Calculated properties

According to HSE06, Cd4SSe2Te in Amm2 (2 GPa) has a longest center-to-vertex distance in the Se coordination polyhedron of 2.673 Å and a volumetric change of -3.649 %.